{"compound": "PrHo₃S₆", "space_group": "P2₁/m", "system": "Zr-on-Pr substitution (ZrPr)", "method": "r²SCAN with HSE06 band edges", "remark": "further charges may be stable; 4f levels left out", "charge-state transition level (+/0) referenced to the VBM [eV]": 1.48, "charge-state transition level (+/0) under the CBM [eV]": 0.31}
{"compound": "K₃Ag₃Sb₂", "space_group": "R-3m", "method": "r²SCAN+rVV10", "m*_DOS (electrons) [m_0]": 0.51, "Nc at 300 K [cm^-3]": 9.2e+18, "energy offset of the second conduction band from the first [eV]": 0.81, "hole effective mass [m_0]": 1.0, "DOS effective mass m*_DOS (holes) [m_0]": 2.1, "effective DOS Nv (T = 300 K) [cm^-3]": 7.6e+19}
{"compound": "VWIr₂", "space_group": "Cmmm", "method": "DFT-PBEsol", "lowest ω_opt(Γ) (< 0 if imaginary) [cm-1]": 99.71, "electron-phonon coupling strength λ": 0.558, "electron MFP at 300 K [nm]": 5.893}
{"compound": "Tb3CuSnS7", "space_group": "P63", "system": "N on S's site, site 2b at 1/3 2/3 0.81", "method": "DFT-HSE06", "remark": "further charges may be stable; 4f levels left out", "charge-state transition level (0/-) referenced to the VBM [eV]": 0.74, "charge-state transition level (0/-) under the CBM [eV]": 1.83}